compound	symmetry	system	functional	highest power factor over relaxation time (300 K) [×10¹⁰ W/(m K² s)]	highest power factor over relaxation time (600 K) [×10¹⁰ W/(m K² s)]	highest power factor over relaxation time (900 K) [×10¹⁰ W/(m K² s)]
Ba2MoO3F4	Cc	CB electrons	HSE06 + SOC	14	25	34
La2ZnSnS5	Cmc21	hole carriers	HSE06 + SOC	7.7	21	29